crystal & symmetry & method & shifted BPE referenced to the top of the valence band [eV] \\
\hline
Ca$_{4}$N$_{2}$S & Pnma & derived from HSE06 and from an estimate of the branch point (r²SCAN+rVV10) & 1.571 \\
Cd$_{2}$Ba$_{3}$As$_{2}$F$_{4}$ & I4/mmm & derived from HSE06 and from an estimate of the branch point (r²SCAN+rVV10) & -0.08 \\